Calculated properties

NbO5P [No. 14] | r²SCAN | volume of the unit cell 409.4 Å³ | number of formula units Z 4
La2Sr2O2S3 [No. 12] | GGA-PBEsol | unit cell volume (18 atoms) 441.1 Å³ | volume per atom 24.50 Å³
CuPt2Sc [No. 139] | HSE | cell volume V (8 atoms) 122.5 Å³ | volume per atom 15.31 Å³
ZrSi2 [Fm-3m] | r²SCAN | unit cell volume 248.7 Å³ | number of atoms in the cell 12
ordered AlP0.4As0.6 [No. 119] | r2SCAN+D4 | unit-cell volume 434.2 Å³ | number of atoms in the cell 20
CsBr [P63/mmc] | GGA-PBEsol | unit cell volume (4 atoms) 184.1 Å³
Pt4Si [I4/m] | r²SCAN | unit-cell volume (Z = 2) 152.4 Å³ | volume per atom 15.24 Å³
Ga4Zn3AuY2 [No. 115] | r²SCAN | conventional cell volume 182.8 Å³ | number of formula units Z 1